Computed values

Compound; Space group; Method; E(VB) − E(VB−1) [eV]
BeF₄KLi; P6₃; DFT (r2SCAN); 0.00
Sb₃Se₆Y; P2₁/m; r2SCAN+rVV10; 0.23
YTa3Se6; P6322; DFT (r2SCAN); 0.01
K3NaH4; Cmmm; DFT (r2SCAN); 0.06
Br₆ErIn₂Tl; R3; r2SCAN+rVV10; 0.07
C₂₀H₁₀O₄; P1̄; r2SCAN+rVV10; 0.03
C₄H₄B₂N₂₀; P1̄; r2SCAN+rVV10; 0.03
Cl₆Cs₂Rb₃Tl; C2/m; r2SCAN+rVV10; 0.60
AgCs₅I₄; I4/mmm; r2SCAN+rVV10; 2.01
LiO₈SmW₂; P1̄; DFT (r2SCAN); 0.03
C₇H₁₁NO₄; P2₁; r2SCAN+rVV10; 0.00
AgTaF6; R-3; DFT (r2SCAN); 0.00